Simulation summary

According to r²SCAN, Mg₄PdAg₅ (C2/m) has an electric field gradient Vzz at Pd of -5.77 ×10²¹ V/m², a quadrupole asymmetry parameter for palladium of 0.08, a magnitude of e²qQ/h at the Pd site of 92.0 MHz and a highest zero-field quadrupole resonance frequency of the Pd nuclei of 27.6 MHz.

At the r²SCAN+U+rVV10 level, ilesite (MnSO₄·4H₂O) shows an electric field gradient Vzz at Mn of -0.80 ×10²¹ V/m², a quadrupole asymmetry parameter for manganese of 0.75, a magnitude of e²qQ/h at the Mn site of 6.36 MHz, a highest zero-field quadrupole resonance frequency of the Mn nuclei of 1.75 MHz, an electric field gradient Vzz at S of -0.82 ×10²¹ V/m² and a quadrupole asymmetry parameter for sulfur of 0.90.

According to r²SCAN+rVV10, Sr₆Au₂Ga (Fmmm) has an electric field gradient Vzz at Ga of 1.10 ×10²¹ V/m², a quadrupole asymmetry parameter for gallium of 0.40, a magnitude of e²qQ/h at the Ga site of 4.55 MHz and a highest zero-field quadrupole resonance frequency of the Ga nuclei of 2.34 MHz.

According to r²SCAN, Sc₅MgAs₆ (C2/m) has an electric field gradient Vzz at Mg of 0.05 ×10²¹ V/m², a quadrupole asymmetry parameter for magnesium of 0.05, a magnitude of e²qQ/h at the Mg site of 0.246 MHz and a highest zero-field quadrupole resonance frequency of the Mg nuclei of 0.074 MHz.

At the r²SCAN level, Ag₂Au₆Ga (Immm) shows an electric field gradient Vzz at Ag of -7.37 ×10²¹ V/m², a quadrupole asymmetry parameter for silver of 0.44, an electric field gradient Vzz at Ga of 7.61 ×10²¹ V/m², a quadrupole asymmetry parameter for gallium of 0.29, a magnitude of e²qQ/h at the Ga site of 31.5 MHz and a highest zero-field quadrupole resonance frequency of the Ga nuclei of 16.0 MHz.

According to r²SCAN, La₄Pd₁₂Ag (Im3̄m) has an electric field gradient Vzz at La of -0.99 ×10²¹ V/m², a quadrupole asymmetry parameter for lanthanum of 0.00, a magnitude of e²qQ/h at the La site of 4.91 MHz, a highest zero-field quadrupole resonance frequency of the La nuclei of 1.05 MHz and an electric field gradient Vzz at Ag of 0.00 ×10²¹ V/m².

According to r²SCAN, La2PtGe6 (C2/m) has an electric field gradient Vzz at La of -7.11 ×10²¹ V/m², a quadrupole asymmetry parameter for lanthanum of 0.49, a magnitude of e²qQ/h at the La site of 35.4 MHz and a highest zero-field quadrupole resonance frequency of the La nuclei of 7.40 MHz.

According to r²SCAN+rVV10, RuBr4F6 (P21/c) has an electric field gradient Vzz at Ru of -4.58 ×10²¹ V/m², a quadrupole asymmetry parameter for ruthenium of 0.45, a magnitude of e²qQ/h at the Ru site of 50.9 MHz and a highest zero-field quadrupole resonance frequency of the Ru nuclei of 14.7 MHz.

According to r²SCAN+rVV10, Cs₂USb₂S₆ (C2/m) has an electric field gradient Vzz at Cs of -2.84 ×10²¹ V/m², a quadrupole asymmetry parameter for cesium of 0.44, a magnitude of e²qQ/h at the Cs site of 0.235 MHz, a highest zero-field quadrupole resonance frequency of the Cs nuclei of 0.049 MHz, an electric field gradient Vzz at U of -1.75 ×10²¹ V/m² and a quadrupole asymmetry parameter for uranium of 0.91.

At the r²SCAN level, Ti₅SiSb₃ (P6₃/mcm) shows an electric field gradient Vzz at Si of 3.67 ×10²¹ V/m², a quadrupole asymmetry parameter for silicon of 0.00, an electric field gradient Vzz at Sb of -10.3 ×10²¹ V/m², a quadrupole asymmetry parameter for antimony of 0.66, a magnitude of e²qQ/h at the Sb site of 135 MHz and a highest zero-field quadrupole resonance frequency of the Sb nuclei of 37.8 MHz.

At the r²SCAN level, Na₃Li₃HgCl₈ (R3̄m) shows an electric field gradient Vzz at Na of -0.23 ×10²¹ V/m², a quadrupole asymmetry parameter for sodium of 0.96, a magnitude of e²qQ/h at the Na site of 0.572 MHz and a highest zero-field quadrupole resonance frequency of the Na nuclei of 0.327 MHz.

According to r²SCAN+rVV10, C₁₄H₁₅Br₂NO (P1̄) has an electric field gradient Vzz at O of -14.3 ×10²¹ V/m², a quadrupole asymmetry parameter for oxygen of 0.27, a magnitude of e²qQ/h at the O site of 8.88 MHz, a highest zero-field quadrupole resonance frequency of the O nuclei of 2.63 MHz, an electric field gradient Vzz at N of -8.51 ×10²¹ V/m² and a quadrupole asymmetry parameter for nitrogen of 0.14.